First-principles data

When Ca<sub>3</sub>STe<sub>2</sub> (space group I4/mmm, No. 139) (using the Sr<sub>3</sub>STe<sub>2</sub> cell parameters) is calculated with PBEsol, the mean distance to the nearest neighbour is 3.008 Å and the mean distance from the Ca site to its 6 nearest neighbours is 3.213 Å.
We ran HSE06 on Mn<sub>3</sub>CoFe<sub>2</sub> (space group P2/m, No. 10) ((010)-plane biaxial strain: -1.5%, cell clamped out of plane) and found that its magnetic moment is 0.00 μB/atom.
When HgZnSi2As4 (space group Pc) (gap: own, wavelength: 1064, thickness: 500) is calculated with r2SCAN with independent particles and HSEsol's gap, at long wavelengths, the long-wave refractive index by independent particles is 3.38 and the long-wave birefringence by independent particles is 0.054.
When Sn<sub>3</sub>Cu<sub>2</sub>AuPd<sub>6</sub> (space group Pmmm, No. 47) (-2.25% biaxial strain parallel to (010)) is calculated with r2SCAN, the volume is 15.6 Å³/atom.
When the point defect Ti<sub>Hf</sub> in ordered HfTa<sub>1.5</sub>Nb<sub>1.5</sub>C<sub>4</sub> (space group C2/m, No. 12) (1 in every 4 substituted) is calculated with r2SCAN, the substitution energy is 0.09 eV.
We ran ωB97X on Pb<sub>3</sub>MnO<sub>8</sub> (space group R-3m, No. 166) and found that its magnetic moment is 0.25 μB/atom.
We ran r2SCAN with HSE06 band edges on the point defect N<sub>O</sub> in double perovskite strontium zinc tungstate (space group P2<sub>1</sub>/c, No. 14) (4e site (0.27, 0.72, 0.03)) (remark: The perfect crystal gains by a distortion that a defect or a carrier set off in another calculation, so it is probably unstable at 0 K, and these numbers are for the undistorted form) and found that its zero phonon line (electron capture at charge 0) is 2.98 eV, its relaxation energy (electron capture at charge 0) is 1.50 eV, its mean phonon energy (electron capture at charge 0) is 52 meV, its lower bound on the Huang Rhys factor (electron capture at charge 0) is 28.7, its classical barrier to nonradiative capture (electron capture at charge 0) is 0.37 eV and its emission peak if radiative (electron capture at charge 0) is 1.49 eV.
When HgNaKTe<sub>2</sub> (space group I-4m2, No. 119) is calculated with HSE06, the calculated band gap is 0.89 eV.